First-principles data

compound	space group	functional	result
SrPd3Ag2	P6/mmm	r2SCAN	volume of the unit cell 118.0 Å³; number of formula units Z 1
TiVO4	Cmmm	PBEsol	volume of the unit cell (12 atoms) 120.5 Å³
BAsF6	R-3	r2SCAN	volume of the unit cell (hexagonal axes, 24 atoms) 248.2 Å³
Sc3TiN3	Cm	PBEsol	volume of the unit cell (Z = 2) 172.2 Å³; volume per atom 12.30 Å³
LuIn3	Pm-3m	CHGNet 0.3.0 (machine-learned potential)	volume of the unit cell 97.87 Å³; number of formula units Z 1
fcc Au	-	PBE	volume of the unit cell 72.78 Å³; number of atoms in the cell 4
Ga4NPAs2	P-4m2	MACE-MPA-0 (machine-learned potential)	volume of the unit cell 156.3 Å³; number of formula units Z 1
MnPd4Ag	P4/mmm	PBEsol	volume of the unit cell (12 atoms) 176.5 Å³
InGa2AlS6	R3	MACE-MPA-0 (machine-learned potential)	volume of the unit cell (hexagonal axes) 581.6 Å³; number of formula units Z 3
ZrTi3Mn2	P4/mmm	HSE06	volume of the unit cell 92.76 Å³; number of atoms in the cell 6
Fr2PoBr6	Fm-3m	r²SCAN+rVV10	volume of the unit cell (Z = 4) 1347 Å³
Rb3Pd2Br7	I4/mmm	r²SCAN+rVV10	volume of the unit cell (24 atoms) 731.3 Å³
RuRh5	P2/m	PET-OMat-S (machine-learned potential)	volume of the unit cell (Z = 1) 83.92 Å³
AlGaSe2Te	R3m	LDA	volume of the unit cell (hexagonal axes, Z = 3) 343.9 Å³
Cs2NaTaTe4	I-42m	SCAN	volume of the unit cell (Z = 2) 670.4 Å³
Cd2Pb2AsP2Sb	C2	r2SCAN	volume of the unit cell 479.3 Å³; number of formula units Z 2